Simulation summary

YInO₃ in R3̄c by r2SCAN + spin-orbit coupling => valence spin splitting 0.00 meV, valence spin splitting coefficient α 0.00 eV Å, conduction spin splitting 0.00 meV, conduction spin splitting coefficient α 0.00 eV Å
K2YbMgBi2 in P-4m2 by r2SCAN + spin-orbit coupling => valence spin splitting 28 meV, conduction spin splitting 0.00 meV
RbKGa₃ in I4/mmm by r2SCAN + spin-orbit coupling => valence spin splitting 0.00 meV, valence spin splitting coefficient α 0.00 eV Å, conduction spin splitting 0.00 meV, conduction spin splitting coefficient α 0.00 eV Å
K₂H₂Se in C2/c by r2SCAN + spin-orbit coupling => valence spin splitting 0.00 meV, valence spin splitting coefficient α 0.00 eV Å, conduction spin splitting 0.00 meV, conduction spin splitting coefficient α 0.00 eV Å
Tl₃PaGe₂Te₆ in C2/m by r2SCAN + spin-orbit coupling => valence spin splitting 0.00 meV, valence spin splitting coefficient α 0.00 eV Å, conduction spin splitting 0.00 meV, conduction spin splitting coefficient α 0.00 eV Å
RbInICl in R3m by r2SCAN + spin-orbit coupling => valence spin splitting 180 meV, conduction spin splitting 0.00 meV
Y2TiS5 in Pnma by r2SCAN + spin-orbit coupling => valence spin splitting 0.00 meV, valence spin splitting coefficient α 0.00 eV Å, conduction spin splitting 0.00 meV, conduction spin splitting coefficient α 0.00 eV Å
CaAgIrF₆ in P3̄1c by r2SCAN + spin-orbit coupling => valence spin splitting 0.00 meV, valence spin splitting coefficient α 0.00 eV Å, conduction spin splitting 0.00 meV, conduction spin splitting coefficient α 0.00 eV Å